Within r2SCAN, In$_{3}$MoZr$_{4}$ (#123) is found to have an E$_{hull}$ of 47 meV atom⁻¹, an atomization energy per atom of 4.76 eV per atom, a N(E$_{F}$) of 0.72 per eV per atom, a Sommerfeld constant without mass enhancement of 13.52 mJ/(mol K²) and a crystallographic density D$_{x}$ of 7.80 g/cm³.